compound	symmetry	case	theory	result
Ag1 Ba1 Bi1 Sr1	F-43m	6 GPa	GGA-PBEsol	lowest ω_opt(Γ) (< 0 if imaginary) 68.78 cm⁻¹
Au1 K1 S1	Cmcm	electron transport	r2SCAN+SOC	maximum S²σ/τ at 600 K for abs(S) ≥ 100 μV/K 12 ×10¹⁰ W/(m K² s)